Within PBE, bcc niobium metal is found to have a unit-cell volume of 36.14 Å³ and a number of atoms in the cell of 2.

KLa12Ag3Ge4S28 in P3 was studied in r2SCANh, where its unit-cell volume (Z = 1) equals 1124 Å³.

Within PET-OMat-S (machine-learned potential), InGaNSb in P3m1 is found to have a unit-cell volume (Z = 1) of 89.62 Å³.

BaLa2O3 in P-3m1 was studied in AM05, where its unit-cell volume equals 107.5 Å³, its number of formula units Z equals 1 and its volume per atom equals 17.92 Å³.

Within r2SCAN, Y5Al2Sb in I4/mcm is found to have a unit-cell volume of 871.4 Å³ and a number of formula units Z of 4.

Within SevenNet-l3i5 (machine-learned potential), Cu3CdZn2O6 in P3m1 is found to have a unit-cell volume (12 atoms) of 153.3 Å³.

Within HSE06+D3, LuAlTeS2 in R-3m is found to have a unit-cell volume (hexagonal axes, 30 atoms) of 767.4 Å³ and a volume per atom of 25.58 Å³.

YbAu2 in Fd-3m was studied in PBEsol, where its unit-cell volume equals 474.3 Å³, its number of formula units Z equals 8 and its volume per atom equals 19.76 Å³.